We ran r2SCAN+rVV10 with HSE06 band edges on barium incorporated on the rubidium sublattice (Ba_Rb) in Rb₂AgNbS₄ (Fddd, no. 70) (remark: further charges may be stable) and found that its emission bandwidth at 300 K for hole capture by a center of charge 0 is 0.32 eV. When Ba on In's site in ZnInGaO4 (R3m) is calculated with r2SCAN with HSE06 band edges (remark: further charges may be stable), the spectral width of the emission at T = 300 K (e⁻ capture, initial q = 0) is 0.51 eV. We ran r2SCAN+rVV10 with HSE06 band edges on arsenic incorporated on the selenium sublattice (As_Se) in AgInP₂Se₆ (P3̄1c, no. 163) and found that its emission bandwidth at 300 K for hole capture by a center of charge -1 is 0.28 eV. We ran r2SCAN+rVV10 with HSE06 band edges on nickel incorporated on the aluminum sublattice (Ni_Al) in AgAl₃As₂Te₂ (P4̄m2, no. 115) (1d position, fractional coordinates 0, 0, 0.5) (remark: further charges may be stable) and found that its emission bandwidth at 300 K for hole capture by a center of charge -2 is 0.22 eV. When the oxygen self-interstitial (Oᵢ) in Zn₂SnO₄ (Cmmm, no. 65) is calculated with r2SCAN with HSE06 band edges (remark: further charges may be stable), the emission bandwidth at 300 K for hole capture by a center of charge -2 is 0.52 eV. When a vacant strontium site (Va_Sr) in NASICON-type SrZr₄(PO₄)₆ is calculated with r2SCAN with HSE06 band edges (remark: further charges may be stable), the spectral width of the emission at T = 300 K (e⁻ capture, initial q = -1) is 0.86 eV. When tin incorporated on the bismuth sublattice (Sn_Bi) in Bi₂Ge₃O₉ (P6₃/m, no. 176) is calculated with r2SCAN with HSE06 band edges, the spectral width of the emission at T = 300 K (e⁻ capture, initial q = 0) is 0.61 eV. We ran r2SCAN with HSE06 band edges on chromium incorporated on the zinc sublattice (Cr_Zn) in ZnBe₂S₃ (Fdd2, no. 43) and found that its emission bandwidth at 300 K for hole capture by a center of charge -1 is 0.33 eV. When fluorine incorporated on the oxygen sublattice (F_O) in UO₂Cl₂ (Pnma, no. 62) (4c position, (x, y, z) = (0.3, 0.25, 0.94)) is calculated with r2SCAN with HSE06 band edges (remark: further charges may be stable), the spectral width of the emission at T = 300 K (e⁻ capture, initial q = +1) is 0.50 eV. When B on Be's site in Na2BeB2O5 (C2/c) is calculated with r2SCAN with HSE06 band edges, the emission bandwidth at 300 K for hole capture by a center of charge 0 is 1.18 eV. When Mo on Ti's site in tetragonal BaTiO3 (P4mm) is calculated with r2SCAN with HSE06 band edges (remark: further charges may be stable; By its imaginary polar vibration the perfect crystal would distort at 0 K, and these numbers are for the undistorted form), the emission bandwidth at 300 K for hole capture by a center of charge +1 is 0.64 eV. When La vacancy in La6MoO12 (R-3) is calculated with r2SCAN with HSE06 band edges (remark: further charges may be stable), the spectral width of the emission at T = 300 K (e⁻ capture, initial q = 0) is 0.78 eV. When Ge on P's site in HgP2 (P43212) (site 8b at 0.19 0.71 0.43) is calculated with r2SCAN with HSE06 band edges, the spectral width of the emission at T = 300 K (e⁻ capture, initial q = 0) is 0.22 eV. We ran r2SCAN+rVV10 with HSE06 band edges on the selenium self-interstitial (Seᵢ) in ScPSe₃S (P1̄, no. 2) (remark: further charges may be stable) and found that its spectral width of the emission at T = 300 K (e⁻ capture, initial q = +1) is 0.37 eV. When nickel incorporated on the zinc sublattice (Ni_Zn) in HgZnS₂ (P4̄m2, no. 115) is calculated with r2SCAN with HSE06 band edges (remark: further charges may be stable), the spectral width of the emission at T = 300 K (e⁻ capture, initial q = +1) is 0.40 eV. When a vacant selenium site (Va_Se) in WMo₂Te₂Se₄ (P3m1, no. 156) (on the 1a site, fractional coordinates 0, 0, 0.39) is calculated with r2SCAN+rVV10 with HSE06 band edges, the emission bandwidth at 300 K for hole capture by a center of charge -1 is 0.17 eV.